r2SCAN with spin–orbit coupling run on monoclinic C6H8CaO7 in C2/m finished: valence spin splitting = 0.00 meV, valence spin splitting coefficient α = 0.00 eV Å, conduction spin splitting = 0.00 meV, conduction spin splitting coefficient α = 0.00 eV Å
r2SCAN with spin–orbit coupling run on rhombohedral BiAuSe2 in R-3m finished: valence spin splitting = 0.00 meV, valence spin splitting coefficient α = 0.00 eV Å, conduction spin splitting = 0.00 meV, conduction spin splitting coefficient α = 0.00 eV Å